Calculated properties

Sb₃AsO₆ (space group P2₁) by DFT-PBE → unit-cell volume (Z = 2) 392.6 Å³
RbGeCl₃ (space group Cmcm) by hybrid DFT (HSE06) → unit-cell volume (20 atoms) 567.3 Å³, volume per atom 28.36 Å³
WInO4 (space group P-3m1) by PET-OMat-S (machine-learned potential) → unit-cell volume 232.4 Å³, number of atoms in the cell 12, volume per atom 19.37 Å³
Li₂MnFeV₂O₈ (space group C2/m) by DFT-PBEsol (remark: doubtful) → unit-cell volume (28 atoms) 299.8 Å³
Pd₂CuIn (space group I4/mmm) by HSE12 → unit-cell volume (8 atoms) 122.7 Å³
Al₇InN₈ (space group P3m1) by DFT-PBEsol → unit-cell volume 176.3 Å³, number of formula units Z 1, volume per atom 11.02 Å³
Ta₃W₁₂MoN₂₄ (space group P-31m) by DFT (r2SCAN) → unit-cell volume 442.4 Å³, number of formula units Z 1, volume per atom 11.06 Å³
ordered Hf₀.₂₅Ti₀.₇₅O₂ (space group Immm) by DFT-PBE → unit-cell volume 536.9 Å³, number of atoms in the cell 48
Ti₃Ru₂Ir (space group P-3m1) by DFT (r2SCAN) → unit-cell volume 87.06 Å³, number of formula units Z 1, volume per atom 14.51 Å³
Ni₃Cr(PO₄)₄ (space group Pm) by r2SCAN+U → unit-cell volume (Z = 1) 256.8 Å³
Ga4AsBi3 (space group P-43m) by DFT (LDA) → unit-cell volume (8 atoms) 226.7 Å³
Ag₈Sn (space group I4/mmm) by PET-OMAD-S (machine-learned potential) → unit-cell volume 311.0 Å³, number of atoms in the cell 18, volume per atom 17.28 Å³
HfSiSe (space group P4/nmm) by r2SCAN+rVV10 → unit-cell volume 108.7 Å³, number of atoms in the cell 6
Sn₃PbS₄ (space group Pm-3m) by PET-OMAD-S (machine-learned potential) → unit-cell volume 193.2 Å³, number of atoms in the cell 8, volume per atom 24.15 Å³
C (space group I4/mmm) by DFT (LDA) → unit-cell volume 26.47 Å³, number of atoms in the cell 4
ZnB₂C₈N₈ (space group P-3m1) by rev-vdW-DF2 → unit-cell volume (19 atoms) 287.5 Å³, volume per atom 15.13 Å³
TeSeO₆ (space group P2₁/c) by MACE-MPA-0+D3(BJ) (machine-learned potential) → unit-cell volume 178.5 Å³, number of formula units Z 2
In₂GaTe₂Se (space group Immm) by PET-OMat-S (machine-learned potential) → unit-cell volume (12 atoms) 333.8 Å³, volume per atom 27.82 Å³
Cs₃Mn₂Br₈ (space group R-3m) by r2SCAN+U+rVV10 → unit-cell volume (hexagonal axes) 1447 Å³, number of formula units Z 3, volume per atom 37.10 Å³
Nb₇Ge (space group Pmna) by DFT (r2SCAN) → unit-cell volume 283.0 Å³, number of atoms in the cell 16, volume per atom 17.69 Å³
Hg₂Zn₅S₅Se₂ (space group R3m) by MACE-MPA-0 (machine-learned potential) → unit-cell volume (hexagonal axes, Z = 3) 968.1 Å³
CsK₂InP₂ (space group Ibam) by r2SCAN+rVV10 → unit-cell volume (24 atoms) 810.2 Å³, volume per atom 33.76 Å³
ordered Ba₀.₇₅Ca₀.₂₅Se (space group Cmmm) by SCAN+rVV10 → unit-cell volume (16 atoms) 537.8 Å³
La₄Zn (space group I4/mmm) by DFT-PBEsol → unit-cell volume 304.7 Å³, number of formula units Z 2
Pb3CdSe4 (space group C2/m) by DFT-PBEsol → unit-cell volume 429.5 Å³, number of atoms in the cell 16
FeTcO₃ (space group Pna2₁) by hybrid DFT (HSE06) → unit-cell volume (20 atoms) 208.8 Å³
RbKTl2S2 (space group Pm) by BEEF-vdW → unit-cell volume (6 atoms) 216.5 Å³
Sn₂Ge₄Se₂Te₃S (space group Cm) by MACE-MPA-0 (machine-learned potential) → unit-cell volume 659.9 Å³, number of atoms in the cell 24
Mg₂Hf₂Sc (space group I4/mmm) by DFT-PBEsol → unit-cell volume (10 atoms) 215.9 Å³
ThCuAsO (space group P4/nmm) by DFT (r2SCAN) → unit-cell volume (Z = 2) 132.9 Å³
K2SO4 (space group Pnma) by HSEsol → unit-cell volume (Z = 4) 423.9 Å³
LaAsO₄ (space group I4₁/amd) by DFT (r2SCAN) → unit-cell volume (Z = 4) 359.8 Å³